First-principles data

## Mg₂AgIn₃ (Pmm2, orthorhombic)
r²SCAN results
imaginary part of the interband dielectric function at 3 eV: 6.6
imaginary part of the interband dielectric function at 5 eV: 1.5

## MgZrZn₂ (P4/mmm, tetragonal)
r²SCAN results
imaginary part of the interband dielectric function at 0.5 eV: 25
imaginary part of the interband dielectric function at 0.75 eV: 20
imaginary part of the interband dielectric function at 1 eV: 17
imaginary part of the interband dielectric function at 1.25 eV: 15
imaginary part of the interband dielectric function at 1.5 eV: 14
imaginary part of the interband dielectric function at 2 eV: 15

## EuCu₃Mn₄O₁₂ (Im-3, cubic)
r²SCAN+U results
imaginary part of the interband dielectric function at 0.5 eV: 4.3
imaginary part of the interband dielectric function at 0.75 eV: 1.7
imaginary part of the interband dielectric function at 1 eV: 1.1
imaginary part of the interband dielectric function at 1.25 eV: 1.3
imaginary part of the interband dielectric function at 1.5 eV: 2.5
imaginary part of the interband dielectric function at 2 eV: 3.7

## Sr₂AuZn₄Si₃ (P-4m2, tetragonal)
r²SCAN results
imaginary part of the interband dielectric function at 3 eV: 18
imaginary part of the interband dielectric function at 5 eV: 6.7

## Pd₄SnTe₅ (C2/m, monoclinic)
r²SCAN+rVV10 results
imaginary part of the interband dielectric function at 3 eV: 9.7
imaginary part of the interband dielectric function at 5 eV: 6.2

## CoRh2Ga8 (C2/m)
r²SCAN results
imaginary part of the interband dielectric function at 3 eV: 18
imaginary part of the interband dielectric function at 5 eV: 12

## HfSiTe (P4/nmm)
r²SCAN+rVV10 results
imaginary part of the interband dielectric function at 0.5 eV: 36
imaginary part of the interband dielectric function at 0.75 eV: 11
imaginary part of the interband dielectric function at 1 eV: 6.0
imaginary part of the interband dielectric function at 1.25 eV: 6.6
imaginary part of the interband dielectric function at 1.5 eV: 7.4
imaginary part of the interband dielectric function at 2 eV: 9.3

## HoB6 (Pm-3m)
r²SCAN results
imaginary part of the interband dielectric function at 3 eV: 5.6
imaginary part of the interband dielectric function at 5 eV: 8.7